Calculated properties

When H3O2 (C2/c, no. 15) is calculated with r2SCAN+rVV10, the electrons per atom (filled shells, H 1s) is 0.3, the band centre from the valence band top (filled shells, H 1s) is -7.26 eV, the electrons per atom (filled shells, O 2p) is 4.7 and the band centre from the valence band top (filled shells, O 2p) is -4.10 eV.

When an Al substitutional on Si in Ga2Si2O7 (P21/c, no. 14) is calculated with HSE06, the transition level above valence band (0/-1) is 1.48 eV and the transition level below conduction band (0/-1) is 4.35 eV.

We ran HSE06 on Al2TeSe4 (I4/m) and found that its electronic permittivity is 7.91, its refractive index is 2.81, its birefringence is 0.631, its reflectance below the gap is 0.226 and its electronic polarisability is 30.1 Å³ per formula unit.

When Ni hopping between interstitial positions in rock-salt MgO (+2 charge state, unpaired electrons: 2) is calculated with r²SCAN, the migration barrier (in all three dimensions) is 0.32 eV.

We ran PBEsol on calcium nickel nitride (Ca3NiN3) (Cmcm, no. 63) and found that its density is 3.576 g/cm³, its mean distance to the nearest neighbour is 2.029 Å, its lattice constant a is 8.424 Å, its lattice constant b is 9.842 Å, its lattice constant c is 4.950 Å and its mean distance from the Ni site to its 3 nearest neighbours is 1.809 Å.

We ran r²SCAN on titanium tin boride (Ti3SnB) (P63/mmc, no. 194) and found that its states at the Fermi level per eV per atom of its element (Ti 3d) is 0.64, its states at the Fermi level per eV per atom of its element (Sn 5s) is 0.007, its states at the Fermi level per eV per atom of its element (Sn 5p) is 0.086 and its states at the Fermi level per eV per atom of its element (B 2p) is 0.053.

We ran r2SCAN+rVV10 on bismuth indium sulfide (Bi4InS7) (Cm, no. 8) and found that its electrons per atom (filled shells, S 3p) is 4.6 and its band centre from the Fermi level (filled shells, S 3p) is -4.08 eV.

When mobile holes (h⁺) in thallium oxide (Tl2O) (R-3m, no. 166) is calculated with HSE06 + SOC, the Seebeck coefficient at 600 K (doping 1e+18 per cm³) is 666 μV/K, the Seebeck coefficient at 600 K (doping 1e+19 per cm³) is 470 μV/K, the Seebeck coefficient at 600 K (doping 1e+20 per cm³) is 275 μV/K and the Seebeck coefficient at 600 K (doping 1e+21 per cm³) is 112 μV/K.

When YCr2Si2C (P4/mmm, no. 123) is calculated with r²SCAN, the absorption of a small sphere in water (400 to 700 nm) is 13 μm²/μm³ and the absorption of a small sphere in water (700 to 1350 nm) is 5.9 μm²/μm³.

When lanthanum manganese germanide (LaMn2Ge2) (I4/mmm, no. 139) is calculated with r²SCAN, the shear modulus is 56.1 GPa, the Young's modulus is 136 GPa, the Poisson ratio is 0.21, the density is 6.63 g/cm³, the hydrostatic bulk modulus is 79.0 GPa and the universal anisotropy index is 0.12.

When lithium chromium oxide (Li4CrO5) (C2/c, no. 15) is calculated with r2SCAN shifted to the HSE06 gap, the refractive index at 589 nm (along b) is 2.31, the refractive index at 589 nm (at 29° from c) is 2.31 and the refractive index at 589 nm (at 21° from a) is 2.72.

We ran r²SCAN on the Mg-Cu-Ag-In compound Mg3CuAg2In3 (P-62m, no. 189) and found that its states at the Fermi level per eV per atom of its element (Cu 3d) is 0.070, its states at the Fermi level per eV per atom of its element (Ag 4d) is 0.033, its states at the Fermi level per eV per atom of its element (In 5s) is 0.083 and its states at the Fermi level per eV per atom of its element (In 5p) is 0.44.

When the (100) face of strontium magnesium gallium germanide (SrMgGaGe2) (I-4m2, no. 119) (slab thickness = 6.5 Å) is calculated with PBEsol, the density of states within about 0.2 eV of the Fermi level is 0.435 states/eV per atom.

When CuAlCr4Se8 (F-43m) is calculated with r²SCAN, the Curie temperature is 39 K, the mean field temperature is 204 K, the Curie Weiss temperature is 204 K and the magnon bandwidth is 59 meV.

We ran r²SCAN on the Sc-Zn-Al compound ScZn4Al (C2/m, no. 12) and found that its plasma frequency is 5.85 eV, its rms Fermi velocity is 8.50 ×10⁵ m/s, its resistivity times mean free path is 12.6 ×10⁻¹⁶ Ω m², its lowest plasma frequency is 5.25 eV, its highest plasma frequency is 6.90 eV and its resistivity times mean free path along best axis is 10.1 ×10⁻¹⁶ Ω m².

When Rb2LiCoO4 (Fddd) is calculated with HSE06, the calculated band gap is 2.4 eV.

We ran r²SCAN on the (010) surface of NaHF2 (Pnnm) (ending in F over NaH, from the bulk band edges) and found that its surface electron affinity is 1.1 eV.

We ran r²SCAN on the Mg-Ti-Nb compound MgTiNb (Cmme, no. 67) and found that its nearest neighbours (Ti–Nb) is 2.77 Å and its nearest neighbours (Mg–Mg) is 2.90 Å.

We ran r²SCAN on the Ir-In-Al compound Ir2InAl (P4/mmm, no. 123) and found that its quadrupole coupling size (Al) is 1.15 MHz and its highest NQR line (Al) is 0.345 MHz.

When zinc aluminum telluride (Zn3Al2Te6) (R3, no. 146) is calculated with r2SCAN + SOC, the valence spin splitting is 5 meV and the conduction spin splitting is 13 meV.

When Sn substituting for Sb (site 3 of 4) in HgGa4Sb4Te (R3m) (1 in 16) is calculated with r2SCAN+D3(BJ)-ATM+SOC (remark: doubtful: it includes the strain energy of another functional's geometry), the substitution energy is 0.7 eV.

When the Sc-Ga-Al compound ScGaAl (Pmma, no. 51) is calculated with HISS, the density of states within about 0.2 eV of the Fermi level is 0.298 states/eV per atom.

We ran r2SCAN+U on NiFe2V3(PO4)6 (P1, no. 1) and found that its electrons per atom (filled shells, P 3p) is 1.0, its band centre from the valence band top (filled shells, P 3p) is -6.59 eV, its electrons per atom (filled shells, O 2p) is 5.0 and its band centre from the valence band top (filled shells, O 2p) is -4.42 eV.

We ran SCAN+rVV10 on Al2BAs3 (I-4m2, no. 119) and found that its volume is 20 Å³/atom.

When cobalt germanide (CoGe) (Pnma, no. 62) is calculated with r²SCAN (remark: The state that began with all its spins parallel has moments of quite other sizes, and lies 55 meV per spin above this order in r2SCAN, which is far less than in the model. So its spins don't follow the model, and none of these values can be relied on), the Neel temperature is 510 K, the mean field temperature is 717 K, the Curie Weiss temperature is -318 K, the magnon bandwidth is 660 meV, the fastest magnon speed is 160 km/s and the slowest magnon speed is 53 km/s.

When mobile holes (h⁺) in Ba3Si6O12N2 (P-3, no. 147) is calculated with r2SCAN + SOC, the Seebeck coefficient at 300 K (doping 1e+18 per cm³) is 666 μV/K, the Seebeck coefficient at 300 K (doping 1e+19 per cm³) is 469 μV/K, the Seebeck coefficient at 300 K (doping 1e+20 per cm³) is 281 μV/K and the Seebeck coefficient at 300 K (doping 1e+21 per cm³) is 121 μV/K.

When β-MnSe is calculated with r²SCAN, the bulk modulus is 52 GPa.

When sodium calcium technetium oxide (Na3Ca2TcO6) (C2/m, no. 12) is calculated with r²SCAN, the hole mass (at 10° from [101]) is 4.2 m_e, the hole mass (along b) is 4.8 m_e and the hole mass (at 9° from [10−1]) is 12 m_e.

We ran r2SCAN+U+rVV10 on cesium lead iron bromide (CsPbFe2Br8) (Cm, no. 8) and found that its mean Bader charge (Cs) is 0.88 e, its mean Bader charge (Pb) is 1.21 e, its mean Bader charge (Fe) is 1.31 e and its mean Bader charge (Br) is -0.59 e.

When yttrium chromium gold carbide (Y2CrAuC) (P4/mmm, no. 123) is calculated with r²SCAN, the magnetic moment is 0.5 μB/atom.

When the Y-Zr-Co compound YZr2Co2 (I4/mmm, no. 139) is calculated with r²SCAN, the interband ε2 (0.5 eV) is 44, the interband ε2 (0.75 eV) is 34, the interband ε2 (1 eV) is 28, the interband ε2 (1.25 eV) is 25, the interband ε2 (1.5 eV) is 22 and the interband ε2 (2 eV) is 22.

We ran r²SCAN on the Y-Pt-Ga compound Y3PtGa5 (P-62m, no. 189) and found that its electrons per atom (filled shells, Y 4d) is 2.1, its band centre from the Fermi level (filled shells, Y 4d) is -2.52 eV, its electrons per atom (filled shells, Pt 5d) is 8.9, its band centre from the Fermi level (filled shells, Pt 5d) is -3.95 eV, its electrons per atom (filled shells, Ga 4s) is 1.0 and its band centre from the Fermi level (filled shells, Ga 4s) is -6.91 eV.